{"formula": "Na2SbAsS4", "sg": "P21", "xc": "r2SCAN+rVV10", "net magnetic moment [μB per atom]": 0.00}
{"formula": "YPt2Ga2", "sg": "I4/mmm", "xc": "r2SCAN", "net magnetic moment [μB per atom]": 0.00}
{"formula": "Ca₂Cu", "sg": "Pnma", "xc": "r2SCAN+rVV10", "net magnetic moment [μB per atom]": 0.00}
{"formula": "NaNiFeO3", "sg": "P21/m", "xc": "r2SCAN+U", "remark": "the magnetic order is undecided", "net magnetic moment [μB per atom]": 0.00}
{"formula": "LiLaTi2O6", "sg": "R32", "xc": "r2SCAN", "net magnetic moment [μB per atom]": 0.00}
{"formula": "Li₄CdO₃", "sg": "R3̄m", "xc": "r2SCAN", "net magnetic moment [μB per atom]": 0.00}
{"formula": "ZrGeSb", "sg": "P4/nmm", "xc": "r2SCAN+rVV10", "net magnetic moment [μB per atom]": 0.00}
{"formula": "Ca₂Pd₄GeAs", "sg": "Pmn2₁", "xc": "PBEsol", "net magnetic moment [μB per atom]": 0.00}
{"formula": "TiCuSb", "sg": "F4̄3m", "xc": "r2SCAN+rVV10", "net magnetic moment [μB per atom]": 0.00}
{"formula": "TaIrTe4", "sg": "Pmn21", "xc": "optB86b-vdW", "net magnetic moment [μB per atom]": 0.00}
{"formula": "CsOH·4H₂O", "sg": "P1", "xc": "PBE", "net magnetic moment [μB per atom]": 0.00}
{"formula": "PbSnO3", "sg": "R3c", "xc": "PBE", "net magnetic moment [μB per atom]": 0.00}
{"formula": "W₂BeB₂", "sg": "P4/mbm", "xc": "r2SCAN", "net magnetic moment [μB per atom]": 0.00}
{"formula": "ferruccite (NaBF4)", "sg": "Cmcm", "xc": "PBE", "net magnetic moment [μB per atom]": 0.00}
{"formula": "Rh₂NbIn", "sg": "Fm3̄m", "xc": "PBE", "net magnetic moment [μB per atom]": 0.00}
{"formula": "ZrIBr₂", "sg": "Amm2", "xc": "HSEsol", "net magnetic moment [μB per atom]": 0.00}
{"formula": "BiNiReO₆", "sg": "Cc", "xc": "r2SCAN+U", "net magnetic moment [μB per atom]": 0.00}
{"formula": "LiSCN", "sg": "Pmn21", "xc": "r2SCAN", "net magnetic moment [μB per atom]": 0.00}
{"formula": "tau-boride Ti₃Ni₂₀B₆", "xc": "r2SCAN", "net magnetic moment [μB per atom]": 0.00}
{"formula": "LaPtBeH", "sg": "P4/nmm", "xc": "r2SCAN", "net magnetic moment [μB per atom]": 0.00}
{"formula": "PbFeO4", "sg": "P2/c", "xc": "r2SCAN+U", "net magnetic moment [μB per atom]": 0.00}
{"formula": "Tl₃MnF₅", "sg": "P6₃/mcm", "xc": "r2SCAN+U", "net magnetic moment [μB per atom]": 0.00}
{"formula": "LaCoSi₃", "sg": "I4mm", "xc": "r2SCAN", "net magnetic moment [μB per atom]": 0.00}
{"formula": "ZnFe5O8", "sg": "P2221", "xc": "r2SCAN+U", "net magnetic moment [μB per atom]": 0.29, "measured": "Zn0.5Fe2.5O4 (alloy, spinel, Fd-3m): saturation moment per atom = 0.829 μB"}
{"formula": "TbAlS₃", "sg": "R3m", "xc": "r2SCAN+rVV10", "remark": "4f moments left out", "net magnetic moment [μB per atom]": 0.00}
{"formula": "Gd4C2H2Se", "sg": "P63/mmc", "xc": "r2SCAN", "remark": "the magnetic order is undecided", "net magnetic moment [μB per atom]": 0.00}
{"formula": "Rb₂Al₂Si₃O₁₀", "sg": "Fdd2", "xc": "r2SCAN", "net magnetic moment [μB per atom]": 0.00}
{"formula": "Na3Dy(BO3)2", "sg": "P212121", "xc": "r2SCAN", "remark": "4f moments left out", "net magnetic moment [μB per atom]": 0.00}
{"formula": "HfNi₂Ga", "sg": "Fm3̄m", "case": "at the lattice parameters of TaNi₂Ga", "xc": "LDA", "net magnetic moment [μB per atom]": 0.00}
{"formula": "gamma-MoC", "sg": "P-6m2", "xc": "r2SCANh", "net magnetic moment [μB per atom]": 0.00}
{"formula": "Sr₂CoTi₂O₇", "sg": "Cmcm", "xc": "r2SCAN+U", "net magnetic moment [μB per atom]": 0.00}
{"formula": "ScSeCl", "sg": "Pmmn", "xc": "rev-vdW-DF2", "net magnetic moment [μB per atom]": 0.00}